DFT results

Q: What does DFT (PBEsol) give for Al3Cu2IrSc3 (space group P-62m)?
A: The conventional cell volume (9 atoms) is 150.6 Å³.

Task: estimate the r2SCAN meta-GGA result for GaNi14Sb (space group P4/mmm).
Answer: unit cell volume 179.4 Å³, number of atoms in the cell 16 and volume per atom 11.21 Å³

Q: What does DFT (PBEsol) give for VTiRb4F10 (space group C2/m)?
A: The cell volume is 584.2 Å³ and the number of atoms in the cell is 32.

Task: estimate the MACE-MPA-0+D3(BJ) (machine-learned potential) result for NiRuSi2 (space group P21).
Answer: volume of the conventional unit cell (8 atoms) 94.11 Å³